## trigonal CsMo₃Cl₇(10-12) (P-31c)
r²SCAN+rVV10 results
surface energy σ: 0.20 J m-2

## hexagonal YAgO₂(10-10) (P6₃/mmc)
r2SCAN results
surface energy σ: 0.84 J m-2

## orthorhombic RaBrCl(2 1 0) (Pnma)
r²SCAN+rVV10 results
remark: perhaps lowered by a distortion
surface energy σ: 0.34 J m-2

## cubic LiTl(1 0 0) (Pm-3m)
r2SCAN results
surface energy σ: 0.55 J m-2

## orthorhombic Be₂CdSe₃(0 1 0) (Fdd2), slab thickness = 11.6 Å
PBEsol results
surface energy σ: 0.42 J m-2

## monoclinic NaGaH₃BP₂O₁₀(1 0 -1) (C2/c), top layer a half layer of O, then P, HO, O, a half layer of O and O
r2SCAN results
surface energy σ: 0.70 J m-2

## Cd2Ge2AsP3 (C2), (31-1) surface
r2SCAN results
surface energy σ: 0.76 J m-2

## α-B(10-14)
r2SCAN results
surface energy σ: 3.21 J m-2

## hexagonal Ti₄AuGaC₂(11-20) (P-6m2), slab thickness = 4.6 Å
HSE06 results
remark: doubtful: it includes the strain energy of another functional's geometry
surface energy σ: 2.39 J m-2

## rhombohedral LiAsSe₂(21-34) (R-3m)
r²SCAN+rVV10 results
surface energy σ: 0.34 J m-2

## rhombohedral K₄MgP₂(10-11) (R-3m)
r2SCAN results
surface energy σ: 0.20 J m-2

## orthorhombic MgCrO₄(1 1 1) (Cmcm), NSP calculation
r2SCAN results
surface energy σ: 0.68 J m-2

## tetragonal PdIn₃Sn₄(1 0 1) (I4/mmm)
r²SCAN+rVV10 results
remark: perhaps lowered by a distortion
surface energy σ: 0.31 J m-2

## monoclinic Sc₃Te₄(0 0 1) (C2/m), slab thickness = 18.8 Å
PET-MAD-S 1.6 (machine-learned potential) results
surface energy σ: 0.96 J m-2

## Er4Pt9Al24 (P-1), (001) surface, ending in 3 Al over 3 Pt
r2SCAN results
surface energy σ: 1.40 J m-2

## hexagonal Zr₂TaWC₄(10-11) (P6₃/mmc)
r2SCAN results
surface energy σ: 2.73 J m-2

## tetragonal ordered PdIn₀.₅Al₀.₅(1 1 0) (P4/mmm), slab thickness = 13.0 Å
r²SCAN+SOC results
remark: doubtful: it includes the strain energy of another functional's geometry
surface energy σ: 1.09 J m-2

## hexagonal La₂Ni₃Ge(11-20) (P-6m2), slab thickness = 6.1 Å
r²SCAN+rVV10 results
surface energy σ: 1.60 J m-2

## trigonal NaLiNb₂Se₄(10-10) (P-3m1), slab thickness = 6.1 Å
SOGGA results
remark: doubtful: it includes the strain energy of another functional's geometry
surface energy σ: 1.20 J m-2

## hexagonal Mg₂RuGa(10-10) (P6₃/mmc), slab thickness = 7.5 Å
PET-OMAD-S (machine-learned potential) results
surface energy σ: 1.52 J m-2

## tetragonal FeAu₄(0 0 1) (I4/mmm), slab thickness = 9.9 Å
PET-OMat-S (machine-learned potential) results
surface energy σ: 0.81 J m-2

## tetragonal Pt(1 1 0) (I4/mmm), slab thickness = 16.6 Å
PBEsol results
surface energy σ: 1.74 J m-2
lab value: Pt (phase not stated): mean surface energy = 2.28 J/m² (at melting point)

## rhombohedral InSn₃Sb(10-17) (R-3m)
r²SCAN+rVV10 results
surface energy σ: 0.69 J m-2

## orthorhombic RbNaPbO₃(1 1 0) (Cmcm)
r2SCAN results
surface energy σ: 0.43 J m-2